DFT results

formula; space group; system; method; remark; result
AuCuRb₄As₂; No. 12; -; r2SCAN+rVV10; -; volume 31 Å³ per atom
Sr₂SiS₄; No. 62; -; r2SCAN; -; "field gradient Vzz (Si) -0.79 ×10²¹ V/m²; field gradient's asymmetry (Si) 0.82"
Pd2Au2Zn; C2/m; -; r2SCAN; -; volume 16 Å³ per atom
YBa₃B₉O₁₈; No. 176; mobile holes (h⁺); r2SCAN+SOC; The holes are so heavy that they may hop rather than move in bands, which the calculation assumes; "Seebeck coefficient at 600 K (doping 1e+18 per cm³) 759 μV/K; Seebeck coefficient at 600 K (doping 1e+19 per cm³) 560 μV/K; Seebeck coefficient at 600 K (doping 1e+20 per cm³) 362 μV/K; Seebeck coefficient at 600 K (doping 1e+21 per cm³) 160 μV/K"
La2MgCrO6; P-1; -; r2SCAN+U; -; "hole mass (at 7° from [011]) 5.1 m_e; hole mass (at 19° from [1−10]) 5.5 m_e; hole mass (at 22° from [11−1]) 9.9 m_e"
Fe₃OF₅; No. 1; -; HSE06; -; theoretical band gap 1.5 eV
Ti2Ge; P63/mmc; on the lattice of Ti2Sn; PBEsol; -; lowest optical phonon at the zone centre (negative if imaginary) 103.7 cm⁻¹
Rh₃Ge₂; No. 63; -; r2SCAN; -; volume 15 Å³ per atom
interfacial Mn occupying Al or Ga lattice sites in the AlN/GaN(0001) heterostructure; -; incorporated dose: 2.85x10^14 at/cm2; r2SCAN; a nearly equal site gives another shift; "energy relative to the main interface site (in place of Ga, in the interior of GaN) 0.03 eV; energy relative to the main interface site (in place of Ga, in the fifth atomic layer of GaN) 0.03 eV; energy relative to the main interface site (in place of Ga, in the third atomic layer of GaN) 0.02 eV; energy relative to the main interface site (in place of Ga, in the first atomic layer of GaN) 0.01 eV; energy relative to the main interface site (in place of Al, in the second atomic layer of AlN) 0.00 eV; energy relative to the main interface site (in place of Al, in the interior of AlN) -0.03 eV"
BiCa₂Sr₂SbO; No. 107; -; r2SCAN+SOC; The undoped crystal's own electrons and holes change the coefficient by 10 μV/K or more up to 10¹⁸ per cm³ at 900 K, and the second set's often at heavier doping and lower temperature too. Those values hang on the gap, and on giving electrons and holes the same relaxation time. r2SCAN usually makes a gap too narrow. HSE06 gives these bands a gap of 0.90 eV; "undoped Seebeck coefficient with scattering by density of states (600 K) -361 μV/K; undoped Seebeck coefficient with scattering by density of states (900 K) -262 μV/K"
Co_Pt substitutional defect at the interface between PtSi(110) and Si(111); -; incorporated dose: 1.3x10^14 at/cm2; r2SCAN; "an idealized interface; this method failed its lab check"; "energy relative to the main interface site (as an interstitial, in the interior of Si) 2.12 eV; energy relative to the main interface site (in place of Pt, in the second atomic layer of PtSi) 0.00 eV; energy relative to the main interface site (in place of Pt, in the third atomic layer of PtSi) 0.11 eV; energy relative to the main interface site (in place of Pt, in the interior of PtSi) -0.36 eV"
ZrMnKSe₃; No. 63; -; r2SCAN+rVV10; -; "states at the Fermi level per eV per atom of its element (Mn 3d) 0.34; states at the Fermi level per eV per atom of its element (Zr 4d) 1.03; states at the Fermi level per eV per atom of its element (Se 4p) 0.063"
GaAs0.5Sb0.5/AlAs0.4375Sb0.5625 on InP(110); -; -; HSE06+SOC; -; "electron barrier from the first layer into the second 0.322 eV; hole barrier from the first layer into the second 0.351 eV; theoretical first layer's gap 0.726 eV; theoretical second layer's gap 1.399 eV"
SrPt2O6; P-31m; at 600 K; r2SCAN; "metallic, and in good metals electrons carry most of the heat; the lattice part leaves out scattering by electrons, so may be too high"; "lattice thermal conductivity within one 100 nm grain (a) 3.7 W/(m K); lattice thermal conductivity within one 100 nm grain (b) 3.7 W/(m K); lattice thermal conductivity within one 100 nm grain (c) 1.3 W/(m K)"
SnCe₂At₂; No. 166; -; r2SCAN+rVV10 shifted to the HSE06 gap; -; "refractive index at 589 nm (across c) 2.13; refractive index at 589 nm (along c) 2.92"
Mo₂N(101)/RbErO₂(101̄4) interface; -; -; r2SCAN+rVV10; -; shortest distance across 2.00 Å